Q: What does PBE give for ordered Ba₀.₅Ca₀.₅Rh₂ (F4̄3m)?
A: The unit cell volume is 465.4 Å³ and the number of atoms in the cell is 24.

Task: estimate the HSE06 result for Mg7Ge2Bi2 (Fd-3m).
Answer: unit cell volume (Z = 8) 2255 Å³

Task: estimate the PBEsol result for Ti3Te (Pm-3m).
Answer: unit cell volume 68.13 Å³ and number of formula units Z 1

Q: What does HSE06 give for Rh₃Sb (Pm3̄m)?
A: The unit cell volume (4 atoms) is 59.46 Å³.

Q: What does r²SCAN+rVV10 give for HKP₂S₆ (C2/c)?
A: The unit cell volume is 991.2 Å³ and the number of atoms in the cell is 40.

Q: What does r2SCAN give for AlNbZr (Pmm2)?
A: The unit cell volume is 1239 Å³, the number of formula units Z is 22 and the volume per atom is 18.78 Å³.

Q: What does AM05 give for CuInNiRh (F4̄3m)?
A: The unit cell volume is 218.5 Å³, the number of atoms in the cell is 16 and the volume per atom is 13.65 Å³.

Q: What does MACE-MPA-0+D3(BJ) (machine-learned potential) give for antimony(III) telluride (R3̄m)?
A: The unit cell volume (hexagonal axes) is 472.9 Å³ and the number of atoms in the cell is 15.

Q: What does r²SCAN+rVV10 give for Si3S4 (P212121)?
A: The unit cell volume is 1368 Å³, the number of atoms in the cell is 56 and the volume per atom is 24.43 Å³.

Task: estimate the r2SCAN result for MnOZr₃ (Pm3̄m).
Answer: unit cell volume (Z = 1) 88.03 Å³

Task: estimate the r²SCAN+U+rVV10 result for Cl₉Cs₃Cu₂Mn (P3̄m1).
Answer: unit cell volume (15 atoms) 364.5 Å³ and volume per atom 24.30 Å³

Task: estimate the r2SCAN result for Ga₃GeY (P1̄).
Answer: unit cell volume (Z = 14) 1382 Å³

Q: What does OFR2 give for Al₉Nb₂W (Fmmm)?
A: The unit cell volume is 733.6 Å³ and the number of atoms in the cell is 48.

Q: What does PBEsol give for Ge₂Si₃ (Imm2)?
A: The unit cell volume is 420.4 Å³ and the number of formula units Z is 4.

Q: What does r2SCAN give for AuBa₂FeO₅ (Pmmm)?
A: The unit cell volume (Z = 1) is 130.6 Å³.

Q: What does r²SCAN+rVV10 give for hafnium disilicide (P6₂22)?
A: The unit cell volume is 143.4 Å³ and the number of formula units Z is 3.

Q: What does HSE06 give for CsTi2O4F (Pna21)?
A: The unit cell volume (Z = 8) is 1059 Å³.

Task: estimate the PBEsol result for Cu₂Pd₃ (I4/mmm).
Answer: unit cell volume (Z = 2) 133.2 Å³ and volume per atom 13.32 Å³

Q: What does PET-OMAD-S (machine-learned potential) give for InN₆Sc₄Y (Pm)?
A: The unit cell volume is 142.8 Å³ and the number of atoms in the cell is 12.

Q: What does PBEsol give for Br₆GeRb₂Sn (P4/mmm)?
A: The unit cell volume is 353.5 Å³ and the number of atoms in the cell is 10.

Q: What does rVV10 give for H₃I₃Se₃TiZr₂ (Cm)?
A: The unit cell volume is 495.3 Å³ and the number of formula units Z is 2.

Q: What does GAM give for AgBaLuSe₃ (Cmcm)?
A: The unit cell volume (Z = 4) is 690.7 Å³ and the volume per atom is 28.78 Å³.

Task: estimate the PET-MAD-S 1.6 (machine-learned potential) result for HgInPTe (R3m).
Answer: unit cell volume (hexagonal axes, Z = 3) 359.0 Å³

Q: What does r2SCAN give for zinc-blende GeSi (F4̄3m)?
A: The unit cell volume is 171.2 Å³ and the number of formula units Z is 4.